Simulation summary

[r²SCAN] Pr2Zr2O7 [Fd-3m], at 300 K: cutoff frequency for 50% of the phonon heat transport = 52 cm⁻¹, cutoff frequency for 90% of the phonon heat transport = 254 cm⁻¹